band alignment in G0W0 (on r2SCAN's bands) predicts that the (010) surface of NbO₂(NO₃) [P-1] has a surface ionization energy (G0W0) of 9.68 eV and a G0W0 electron affinity of the most stable surface of 5.32 eV.